According to r2SCAN+rVV10, Cd4TeSe3 (P-43m) has a net magnetic moment of 0.00 μB/formula unit.